First-principles data

Crystal	Space group	Case	Functional	Remark	Result
La6CrGe2S14	#1	T/K = 600	r²SCAN	-	median free path (heat carriers) 23 nm; median speed (heat carriers) 2.6 km/s; median lifetime (heat carriers) 7.5 ps
In2Se3-tet on GaS	-	-	r2SCAN+rVV10 with HSE06 band edges	this method failed a lab check: barrier for holes	hole barrier from the lower sheet into the upper -1.33 eV
CrOBr	#59	-	r2SCAN+U+rVV10	-	electron mass (along a) 1.1 m_e; electron mass (along b) 1.7 m_e; electron mass (along c) 3.0 m_e
AlSb/In0.3125Al0.6875Sb on Al0.375Ga0.625Sb(001)	-	-	HSE06 with spin–orbit coupling	-	electron barrier from the first layer into the second -0.001 eV; hole barrier from the first layer into the second -0.236 eV; theoretical first layer's gap 1.489 eV; theoretical second layer's gap 1.253 eV
YMgPt2Ga4	#38	-	r²SCAN	-	shear modulus 46.7 GPa; Young's modulus 123 GPa; Poisson ratio 0.31; density 9.16 g/cm³; hydrostatic bulk modulus 108 GPa; universal anisotropy index 0.92
Sr2O(SO4)	#12	-	r²SCAN	-	gap slope with pressure 13.6 meV/GPa; theoretical gap slope with log volume -0.56 eV; theoretical least direct gap slope with log volume -0.69 eV; hydrostatic bulk modulus 41.1 GPa
Cs2LiScCl6	#166	oxygen on the chlorine site (OCl), 18h site at (0.16, 0.84, 0.04), under the most favorable growth conditions for the defect	r2SCAN+rVV10 with HSE06 band edges	-	formation energy with Fermi level at valence band top (charge +1) 0.82 eV; formation energy with Fermi level at valence band top (charge 0) 2.30 eV; formation energy with Fermi level at valence band top (charge -1) 3.88 eV
K3MoH8	#121	-	HSE	-	sizes of the largest moments within atomic spheres (Mo) 0.39 μB
BaHf2O5	C2/m	Ba vacancy, site 2a at 0 0 0	r2SCAN with HSE06 band edges	-	unpaired electrons (charge -1) 1; unpaired electrons (charge -2) 0.00
YAg2SbS4	#10	-	r²SCAN	has imaginary modes; without LO-TO splitting	highest zone-center phonon 283 cm-1
WCu3	Fm-3m	-2.4% biaxial strain in the (001) plane	GGA-PBEsol	-	volume 12.5 Å³/atom
BaYAuTe3	Cmcm	-	r2SCAN+rVV10	-	distance to the next valence band 0.08 eV